Calculated properties

[r²SCAN+rVV10] Hg3O8N2 (R-3m, No. 166): magnetic moment = 0.00 μB per formula unit
[PBE] Ir3CeB2 (P6/mmm, No. 191): total spin moment = 0.57 μB/formula unit
[r²SCANh] La2CuAlO6 (R-3): magnetic moment = 0.00 μB per formula unit
[r2SCAN] AuMgLiSb (F-43m, No. 216): total spin moment = 0.00 μB/formula unit